Computed values

B2 InPd
functional: PET-OMAD-S (machine-learned potential)
mean linear thermal expansion coefficient at 300 K: 18.29 10⁻⁶/K
mean Grüneisen parameter at 300 K: 2.943
heat capacity at constant pressure at 300 K: 50.98 J/(mol K)
entropy at 298.15 K: 86.60 J/(mol K)

CsCl-type CsI [Pm-3m], at 1 GPa
functional: DFT (PBEsol)
mean linear thermal expansion coefficient at 300 K: 34.56 10⁻⁶/K
mean Grüneisen parameter at 300 K: 1.932
heat capacity at constant pressure at 300 K: 52.52 J/(mol K)
entropy at 298.15 K: 116.32 J/(mol K)
experiment: CsI (B2, Pm-3m) at ambient pressure: standard entropy 123.1 J/(mol K) (298.15 K); CsI (Pm-3m) at ambient pressure: Grüneisen parameter 1.94, heat capacity 51.87 J/(mol K) (298 K); CsI (cubic, Pm-3m) at ambient pressure: linear thermal expansion coefficient 50 10⁻⁶/K (single crystal)

scheelite GeO<sub>4</sub>Zr
functional: DFT (PBEsol)
mean linear thermal expansion coefficient at 300 K: 4.432 10⁻⁶/K
mean Grüneisen parameter at 300 K: 1.020
heat capacity at constant pressure at 300 K: 108.84 J/(mol K)
entropy at 298.15 K: 96.54 J/(mol K)

orthorhombic Ge<sub>3</sub>O<sub>8</sub>W [Immm]
functional: DFT (PBEsol)
mean linear thermal expansion coefficient at 300 K: 7.992 10⁻⁶/K
mean Grüneisen parameter at 300 K: 1.510
heat capacity at constant pressure at 300 K: 227.5 J/(mol K)
entropy at 298.15 K: 198.4 J/(mol K)